{"compound": "TaAl", "space_group": "P6₃/mmc, no. 194", "method": "SCAN", "volume of the conventional unit cell [Å³]": 67.01, "number of atoms in the cell": 4}
{"compound": "W₅Al₃", "space_group": "P4̄m2, no. 115", "method": "r2SCAN", "volume of the conventional unit cell (8 atoms) [Å³]": 123.4}
{"compound": "InAl2GaP4", "space_group": "Pmm2", "method": "r2SCAN", "volume of the conventional unit cell [Å³]": 173.2, "number of formula units Z": 1, "volume per atom [Å³]": 21.65}
{"compound": "Fe₄Pt₃Mn", "space_group": "Pmmm, no. 47", "method": "PET-OMat-S (machine-learned potential)", "volume of the conventional unit cell [Å³]": 104.6, "number of formula units Z": 1}
{"compound": "KScSeS", "space_group": "R3m, no. 160", "method": "r²SCAN+rVV10", "volume of the conventional unit cell (hexagonal axes) [Å³]": 289.7, "number of formula units Z": 3}
{"compound": "Li₂Cd₃PbBi₄", "space_group": "P4/mmm, no. 123", "method": "r2SCAN", "volume of the conventional unit cell (Z = 1) [Å³]": 266.0}
{"compound": "Be₂HgSSe₂", "space_group": "Cmc2₁, no. 36", "method": "PBEsol", "volume of the conventional unit cell (Z = 4) [Å³]": 458.1}
{"compound": "NbRuIrMo", "space_group": "Pmmm, no. 47", "method": "mBEEF", "volume of the conventional unit cell (4 atoms) [Å³]": 59.37, "volume per atom [Å³]": 14.84}
{"compound": "Ti₃Ru", "space_group": "P4/mmm, no. 123", "method": "r2SCAN", "volume of the conventional unit cell [Å³]": 63.12, "number of atoms in the cell": 4, "volume per atom [Å³]": 15.78}
{"compound": "IrO3", "space_group": "Pnna", "method": "r2SCAN", "volume of the conventional unit cell [Å³]": 205.9, "number of formula units Z": 4}
{"compound": "B2 MgAg", "space_group": "Pm3̄m, no. 221", "method": "SevenNet-l3i5 (machine-learned potential)", "volume of the conventional unit cell [Å³]": 37.12, "number of formula units Z": 1}
{"compound": "K₂(NO₂)I", "space_group": "Cm, no. 8", "method": "r2SCAN", "volume of the conventional unit cell [Å³]": 323.5, "number of atoms in the cell": 12, "volume per atom [Å³]": 26.96}
{"compound": "Mn₂P₂As₃BrCl₂", "space_group": "Cm, no. 8", "method": "rev-vdW-DF2", "volume of the conventional unit cell (Z = 2) [Å³]": 432.5, "volume per atom [Å³]": 21.63}
{"compound": "Ga₄Al₂P₃As₃", "space_group": "P3m1, no. 156", "method": "PBEsol", "volume of the conventional unit cell (Z = 1) [Å³]": 257.6}
{"compound": "La₃FeAl₂O₉", "space_group": "Cmmm, no. 65", "method": "PET-OMat-S (machine-learned potential)", "volume of the conventional unit cell (Z = 2) [Å³]": 335.8, "volume per atom [Å³]": 11.19}
{"compound": "Cr₃Ga", "space_group": "Pm3̄n, no. 223", "method": "PET-OMat-S (machine-learned potential)", "volume of the conventional unit cell (Z = 2) [Å³]": 96.68}
{"compound": "Ni₂TiSi", "space_group": "P6₃/mmc, no. 194", "method": "r2SCAN", "volume of the conventional unit cell [Å³]": 98.80, "number of formula units Z": 2}
{"compound": "calcium orthostannate", "space_group": "P4₂/ncm, no. 138", "method": "r2SCAN", "volume of the conventional unit cell (Z = 4) [Å³]": 379.7, "volume per atom [Å³]": 13.56}
{"compound": "TiNb₅", "space_group": "Cmmm, no. 65", "method": "HSE03", "volume of the conventional unit cell [Å³]": 212.4, "number of formula units Z": 2, "volume per atom [Å³]": 17.70}
{"compound": "Cd3ZnS3Se", "space_group": "R3m", "method": "Stillinger-Weber (force field)", "volume of the conventional unit cell (hexagonal axes, 24 atoms) [Å³]": 582.1, "volume per atom [Å³]": 24.26}
{"compound": "In2AlGa3Te5Se", "space_group": "Cm", "method": "r²SCAN+D3(BJ)", "volume of the conventional unit cell [Å³]": 755.9, "number of atoms in the cell": 24}
{"compound": "Cs₂SCl₄IBr", "space_group": "I4mm, no. 107", "method": "r²SCAN+SOC", "volume of the conventional unit cell [Å³]": 595.8, "number of formula units Z": 2}
{"compound": "MgCd₂HgS₄", "space_group": "Amm2, no. 38", "method": "PBEsol", "volume of the conventional unit cell (16 atoms) [Å³]": 388.9, "volume per atom [Å³]": 24.30}
{"compound": "double perovskite barium nickel tungstate", "method": "r²SCAN+U", "volume of the conventional unit cell [Å³]": 528.8, "number of atoms in the cell": 40}